Simulation summary

* wurtz-stannite Cu2FeSiS4: r2SCAN volume of the unit cell (Z = 2) 286.2 Å³
* skutterudite LaOs4Sb12: r2SCAN unit-cell volume (Z = 2) 821.8 Å³, volume per atom 24.17 Å³